orthorhombic nickel beryllium silicide NiBeSi [Pnma, #62] was studied in r2SCAN, where its density equals 4.23 g/cm³, its cohesive energy equals 4.66 eV/atom and its states at Fermi level equals 0.236 per eV per atom.
Within SCAN, rocksalt lithium fluoride (biaxially strained by +1% in the (111) plane, cell otherwise fixed) (remark: doubtful) is found to have a hole mass (harmonic mean over directions) of 2.348 m_e.